Formula  Theory  Remark  Vibrational entropy at 300 K [k_B per atom]  Zero-point energy [meV/atom]
non-crystalline 74SiO<sub>2</sub>-15.6Al<sub>2</sub>O<sub>3</sub>-10.4TiO<sub>2</sub> (mol%)  r²SCAN+rVV10  a learned potential made the glass  1.76  98.7
non-crystalline 37.6La<sub>2</sub>O<sub>3</sub>-22.4Al<sub>2</sub>O<sub>3</sub>-40HfO<sub>2</sub> (mol%)  r²SCAN+rVV10  a learned potential made the glass  2.60  65.2
non-crystalline Si<sub>0.72</sub>La<sub>0.28</sub>O<sub>0.429</sub>N<sub>0.954</sub>  r²SCAN+rVV10  a learned potential made the glass  1.83  94.1
a-Co<sub>58</sub>Fe<sub>5</sub>B<sub>12</sub>P<sub>25</sub>  r²SCAN  a learned potential made the glass  2.85  51.2